| crystal | symmetry | system | method | result | lab value |
|---|---|---|---|---|---|
| Hf3AsSe3 | P63/m | - | r2SCAN, from the Fermi surface | average unscreened plasma frequency 1.94 eV | - |
| rock-salt CaSe | Fm-3m | +1.5% uniaxial strain along [001] | GLLB-SC | reciprocal of the direction-averaged inverse hole effective mass 0.481 mₑ | - |
| WS2 | - | neutral W vacancy in a sheet, 36-atom cell | DFT-PBEsol | thickness d from the bottommost to the topmost atom 3.136 Å; average outward breathing displacement of the defect's nearest neighbours 0.033 Å; maximum host-atom displacement 0.055 Å | - |
| sinhalite (AlMgBO4) | - | - | DFT-HSE06 | electronic dielectric constant 2.78; frequency of the lowest Γ-point optical mode 134 1/cm; ω_max(Γ) with LO–TO splitting 1237 1/cm | - |
| copper thiochromite | Pnnm | - | DFT-PBE | magnetic moment 0.00 Bohr magnetons per atom | CuCr2S4 (spinel, Fd-3m): saturation moment per atom 0.71 μB (approximate value) |
| Sn3Co3H | P-6m2 | - | DFT-r2SCAN | theoretical VBM–CBM gap 0.00 eV | - |
| Cu2Ge2O7 | C2/m | - | DFT-r2SCAN | theoretical VBM–CBM gap 0.59 eV | - |
| NbSbO5 | Cc | -2.4% (001) biaxial strain, out-of-plane dimension fixed | HSE06@PBE | theoretical VBM–CBM gap 4.20 eV | - |